DFT results

In7Te (space group Fm-3m) / r²SCAN / number of 5p electrons per tellurium atom in filled states: 4.1 / centroid of the occupied Te 5p PDOS (E_F = 0): -3.06 eV
Ni2AgIn2 (space group P4/mbm) / r²SCAN / number of 3d electrons per nickel atom in filled states: 9.0 / centroid of the occupied Ni 3d PDOS (E_F = 0): -1.57 eV / number of 4d electrons per silver atom in filled states: 9.8 / centroid of the occupied Ag 4d PDOS (E_F = 0): -4.95 eV / number of 5s electrons per indium atom in filled states: 1.2 / centroid of the occupied In 5s PDOS (E_F = 0): -6.20 eV
Sr2MgIn4Ga3 (space group P-4m2) / r²SCAN / number of 4p electrons per gallium atom in filled states: 2.5 / centroid of the occupied Ga 4p PDOS (E_F = 0): -3.05 eV
Pu2I5 (space group C2/c) / r²SCAN+U / number of 6d electrons per plutonium atom in filled states: 1.7 / number of 5f electrons per plutonium atom in filled states: 5.6 / centroid of the occupied Pu 5f PDOS (E_F = 0): -1.39 eV / number of 5p electrons per iodine atom in filled states: 5.2 / centroid of the occupied I 5p PDOS (E_F = 0): -3.36 eV
Na2NiV2O4F6·2H2O (space group P21/c) / r²SCAN+U / number of 1s electrons per hydrogen atom in filled states: 0.3 / centre of gravity of the occupied H 1s states with respect to the top of the valence band: -7.22 eV / number of 2p electrons per fluorine atom in filled states: 5.6 / centre of gravity of the occupied F 2p states with respect to the top of the valence band: -3.46 eV
Rh2ZnAl (space group Pmma) / r²SCAN / number of 4d electrons per rhodium atom in filled states: 8.6 / centroid of the occupied Rh 4d PDOS (E_F = 0): -2.50 eV / number of 3d electrons per zinc atom in filled states: 10 / centroid of the occupied Zn 3d PDOS (E_F = 0): -6.93 eV / number of 3p electrons per aluminum atom in filled states: 2.1 / centroid of the occupied Al 3p PDOS (E_F = 0): -4.09 eV
SrZrPt2 (space group P4/mmm) / r²SCAN / number of 4d electrons per zirconium atom in filled states: 3.0 / centroid of the occupied Zr 4d PDOS (E_F = 0): -3.25 eV / number of 5d electrons per platinum atom in filled states: 9.1 / centroid of the occupied Pt 5d PDOS (E_F = 0): -3.41 eV
La5CoRh (space group P21/m) / r²SCAN / number of 4d electrons per rhodium atom in filled states: 8.3 / centroid of the occupied Rh 4d PDOS (E_F = 0): -2.79 eV
Ag2HgCl6 (space group P21/c) / r²SCAN+rVV10 / number of 4d electrons per silver atom in filled states: 9.5 / centre of gravity of the occupied Ag 4d states with respect to the top of the valence band: -3.31 eV / number of 5d electrons per mercury atom in filled states: 10 / centre of gravity of the occupied Hg 5d states with respect to the top of the valence band: -5.65 eV / number of 3p electrons per chlorine atom in filled states: 5.5 / centre of gravity of the occupied Cl 3p states with respect to the top of the valence band: -2.36 eV
YSc5N6 (space group C2/m) / r²SCAN / number of 4d electrons per yttrium atom in filled states: 1.5 / centre of gravity of the occupied Y 4d states with respect to the top of the valence band: -2.66 eV / number of 3d electrons per scandium atom in filled states: 1.4 / centre of gravity of the occupied Sc 3d states with respect to the top of the valence band: -2.42 eV / number of 2p electrons per nitrogen atom in filled states: 4.3 / centre of gravity of the occupied N 2p states with respect to the top of the valence band: -2.36 eV
MgCu3Au4 (space group Pmma) / r²SCAN / number of 3d electrons per copper atom in filled states: 9.8 / centroid of the occupied Cu 3d PDOS (E_F = 0): -2.49 eV / number of 5d electrons per gold atom in filled states: 9.8 / centroid of the occupied Au 5d PDOS (E_F = 0): -4.92 eV
UReB3 (space group P63/mmc) / r²SCAN / number of 6d electrons per uranium atom in filled states: 2.8 / centroid of the occupied U 6d PDOS (E_F = 0): -4.49 eV / number of 5f electrons per uranium atom in filled states: 2.8 / centroid of the occupied U 5f PDOS (E_F = 0): -1.33 eV / number of 5d electrons per rhenium atom in filled states: 5.6 / centroid of the occupied Re 5d PDOS (E_F = 0): -3.68 eV